Calculated properties

Na₂TaNbTe₄ [P-6m2, hexagonal] by r2SCAN+rVV10 → unit cell volume 199.4 Å³, number of formula units Z 1
Ce₂Ir₃PdSi₄ [P-4m2, tetragonal] by HSEsol (remark: doubtful) → unit cell volume (10 atoms) 170.0 Å³